{"compound": "MgCuZn3", "space_group": "Cmcm", "method": "r²SCAN", "number of electrons in occupied 3d states per Cu atom": 9.8, "normalized first moment of the occupied Cu 3d projected density of states about E_F [eV]": -3.59, "number of electrons in occupied 3d states per Zn atom": 10, "normalized first moment of the occupied Zn 3d projected density of states about E_F [eV]": -7.76}
{"compound": "LaCeBr6", "space_group": "Amm2", "method": "r2SCAN+rVV10", "number of electrons in occupied 5d states per La atom": 1.6, "number of electrons in occupied 4f states per La atom": 0.2, "occupied La 4f band center relative to the valence band maximum [eV]": -2.55, "number of electrons in occupied 5d states per Ce atom": 1.6, "number of electrons in occupied 4f states per Ce atom": 1.2, "occupied Ce 4f band center relative to the valence band maximum [eV]": -0.24}
{"compound": "Ce3BeCrS7", "space_group": "P6_3", "method": "r²SCAN", "number of electrons in occupied 5d states per Ce atom": 1.7, "number of electrons in occupied 4f states per Ce atom": 1.2, "occupied Ce 4f band center relative to the valence band maximum [eV]": -0.32, "number of electrons in occupied 3d states per Cr atom": 4.7, "occupied Cr 3d band center relative to the valence band maximum [eV]": -3.40, "number of electrons in occupied 3p states per S atom": 4.6}
{"compound": "Rb5CuAs2", "space_group": "P6_3/mmc", "method": "r2SCAN+rVV10", "number of electrons in occupied 4p states per As atom": 4.7, "occupied As 4p band center relative to the valence band maximum [eV]": -1.10}
{"compound": "Sr2InSbSe5", "space_group": "Cmc2_1", "method": "r2SCAN+rVV10", "number of electrons in occupied 4p states per Se atom": 4.9, "occupied Se 4p band center relative to the valence band maximum [eV]": -2.41}
{"compound": "FeSnSbO6", "space_group": "P-31c", "method": "r2SCAN+U", "number of electrons in occupied 3d states per Fe atom": 5.6, "occupied Fe 3d band center relative to the valence band maximum [eV]": -5.97, "number of electrons in occupied 5s states per Sn atom": 0.6, "occupied Sn 5s band center relative to the valence band maximum [eV]": -6.40, "number of electrons in occupied 5p states per Sn atom": 0.9, "occupied Sn 5p band center relative to the valence band maximum [eV]": -3.85}
{"compound": "Pd5ZnS", "space_group": "P4/mmm", "method": "r²SCAN", "number of electrons in occupied 4d states per Pd atom": 9.3, "normalized first moment of the occupied Pd 4d projected density of states about E_F [eV]": -2.87, "number of electrons in occupied 3d states per Zn atom": 10, "normalized first moment of the occupied Zn 3d projected density of states about E_F [eV]": -6.87, "number of electrons in occupied 3p states per S atom": 4.3, "normalized first moment of the occupied S 3p projected density of states about E_F [eV]": -6.12}
{"compound": "Hf6CuAl2", "space_group": "P-62m", "method": "r²SCAN", "number of electrons in occupied 5d states per Hf atom": 3.1, "normalized first moment of the occupied Hf 5d projected density of states about E_F [eV]": -1.62, "number of electrons in occupied 3d states per Cu atom": 9.5, "normalized first moment of the occupied Cu 3d projected density of states about E_F [eV]": -4.11, "number of electrons in occupied 3p states per Al atom": 2.4, "normalized first moment of the occupied Al 3p projected density of states about E_F [eV]": -2.32}
{"compound": "BaLaScO4", "space_group": "I4mm", "method": "r²SCAN", "number of electrons in occupied 5p states per Ba atom": 5.9, "occupied Ba 5p band center relative to the valence band maximum [eV]": -10.46, "number of electrons in occupied 5d states per La atom": 1.2, "occupied La 5d band center relative to the valence band maximum [eV]": -1.96, "number of electrons in occupied 4f states per La atom": 0.2, "occupied La 4f band center relative to the valence band maximum [eV]": -1.25}
{"compound": "Ba3CeHf2O9", "space_group": "P-3m1", "method": "r²SCAN", "number of electrons in occupied 5p states per Ba atom": 5.9, "occupied Ba 5p band center relative to the valence band maximum [eV]": -10.88, "number of electrons in occupied 5d states per Ce atom": 1.6, "occupied Ce 5d band center relative to the valence band maximum [eV]": -2.44, "number of electrons in occupied 4f states per Ce atom": 0.9, "occupied Ce 4f band center relative to the valence band maximum [eV]": -1.10}
{"compound": "LaIr2P2", "space_group": "P4/nmm", "method": "r²SCAN", "number of electrons in occupied 5d states per La atom": 2.4, "normalized first moment of the occupied La 5d projected density of states about E_F [eV]": -3.29, "number of electrons in occupied 4f states per La atom": 0.2, "normalized first moment of the occupied La 4f projected density of states about E_F [eV]": -2.18, "number of electrons in occupied 5d states per Ir atom": 7.8, "normalized first moment of the occupied Ir 5d projected density of states about E_F [eV]": -3.60}
{"compound": "C18H16FNO2", "space_group": "P2_1", "method": "r2SCAN+rVV10", "number of electrons in occupied 2p states per C atom": 2.8, "occupied C 2p band center relative to the valence band maximum [eV]": -4.75, "number of electrons in occupied 1s states per H atom": 0.6, "occupied H 1s band center relative to the valence band maximum [eV]": -5.92, "number of electrons in occupied 2p states per O atom": 4.7, "occupied O 2p band center relative to the valence band maximum [eV]": -2.88}
{"compound": "Zr10Ga6N", "space_group": "P-31m", "method": "r²SCAN", "number of electrons in occupied 4d states per Zr atom": 2.9, "normalized first moment of the occupied Zr 4d projected density of states about E_F [eV]": -1.61, "number of electrons in occupied 4s states per Ga atom": 1.1, "normalized first moment of the occupied Ga 4s projected density of states about E_F [eV]": -6.35, "number of electrons in occupied 4p states per Ga atom": 2.4, "normalized first moment of the occupied Ga 4p projected density of states about E_F [eV]": -1.82}
{"compound": "Sc2AgAu2Zn3", "space_group": "P-4m2", "method": "r²SCAN", "number of electrons in occupied 3d states per Zn atom": 10, "normalized first moment of the occupied Zn 3d projected density of states about E_F [eV]": -7.51}
{"compound": "Ni6Zn5In", "space_group": "Immm", "method": "r²SCAN", "number of electrons in occupied 5p states per In atom": 3.0, "normalized first moment of the occupied In 5p projected density of states about E_F [eV]": -4.25}
{"compound": "Zr2V3Co", "space_group": "Amm2", "method": "r²SCAN", "number of electrons in occupied 4d states per Zr atom": 3.2, "normalized first moment of the occupied Zr 4d projected density of states about E_F [eV]": -1.60, "number of electrons in occupied 3d states per V atom": 4.0, "normalized first moment of the occupied V 3d projected density of states about E_F [eV]": -1.28, "number of electrons in occupied 3d states per Co atom": 7.9, "normalized first moment of the occupied Co 3d projected density of states about E_F [eV]": -2.02}
{"compound": "C11H16N2O6Zn", "space_group": "P1", "method": "r2SCAN+rVV10", "number of electrons in occupied 2p states per N atom": 3.7, "occupied N 2p band center relative to the valence band maximum [eV]": -4.17, "number of electrons in occupied 1s states per H atom": 0.6, "occupied H 1s band center relative to the valence band maximum [eV]": -5.38, "number of electrons in occupied 3d states per Zn atom": 10, "occupied Zn 3d band center relative to the valence band maximum [eV]": -3.94}
{"compound": "Sc4Pd15In", "space_group": "P4/mmm", "method": "r²SCAN", "number of electrons in occupied 5p states per In atom": 1.9, "normalized first moment of the occupied In 5p projected density of states about E_F [eV]": -3.69}
{"compound": "Sc6AsS5", "space_group": "C2/m", "method": "r²SCAN", "number of electrons in occupied 3d states per Sc atom": 1.9, "normalized first moment of the occupied Sc 3d projected density of states about E_F [eV]": -3.60, "number of electrons in occupied 4s states per As atom": 1.5, "normalized first moment of the occupied As 4s projected density of states about E_F [eV]": -11.92, "number of electrons in occupied 4p states per As atom": 4.1, "normalized first moment of the occupied As 4p projected density of states about E_F [eV]": -3.58}
{"compound": "Cs2NaCoF6", "space_group": "C2/m", "method": "r2SCAN+U", "number of electrons in occupied 5p states per Cs atom": 5.9, "occupied Cs 5p band center relative to the valence band maximum [eV]": -4.95, "number of electrons in occupied 3d states per Co atom": 6.6, "occupied Co 3d band center relative to the valence band maximum [eV]": -4.24, "number of electrons in occupied 2p states per F atom": 5.7, "occupied F 2p band center relative to the valence band maximum [eV]": -1.78}
{"compound": "FeSbO2Cl", "space_group": "P1", "method": "r2SCAN+U+rVV10", "number of electrons in occupied 2p states per O atom": 5.1, "occupied O 2p band center relative to the valence band maximum [eV]": -4.29, "number of electrons in occupied 3p states per Cl atom": 5.6, "occupied Cl 3p band center relative to the valence band maximum [eV]": -3.29}
{"compound": "YNi4Ga", "space_group": "P-6m2", "method": "r²SCAN", "number of electrons in occupied 4d states per Y atom": 2.2, "normalized first moment of the occupied Y 4d projected density of states about E_F [eV]": -2.76, "number of electrons in occupied 3d states per Ni atom": 8.9, "normalized first moment of the occupied Ni 3d projected density of states about E_F [eV]": -1.86, "number of electrons in occupied 4s states per Ga atom": 1.2, "normalized first moment of the occupied Ga 4s projected density of states about E_F [eV]": -7.37}
{"compound": "strontium dibromide", "space_group": "Pnma", "method": "r2SCAN+rVV10", "number of electrons in occupied 4p states per Br atom": 5.8, "occupied Br 4p band center relative to the valence band maximum [eV]": -1.16}
{"compound": "KMo2P3O14", "space_group": "P21", "method": "r²SCAN", "number of electrons in occupied 3p states per K atom": 6.0, "occupied K 3p band center relative to the valence band maximum [eV]": -10.82, "number of electrons in occupied 4d states per Mo atom": 3.4, "occupied Mo 4d band center relative to the valence band maximum [eV]": -3.79, "number of electrons in occupied 3p states per P atom": 1.1, "occupied P 3p band center relative to the valence band maximum [eV]": -5.63}